r2SCAN with HSE06's shift predicts that melt-quenched amorphous In₅Se₉₅ (remark: a learned potential made the glass; this method failed a lab check: Tauc gap, between like materials) has a calculated optical band gap Eg from the Tauc plot of 1.354 eV. r2SCAN with HSE06's shift gives melt-quenched amorphous 45.8ZrO₂·19.6Ta₂O₅·23.5HfO₂·11.1La₂O₃ (remark: a learned potential made the glass) a calculated optical band gap Eg from the Tauc plot of 4.958 eV and an index of refraction at 633 nm of 2.129.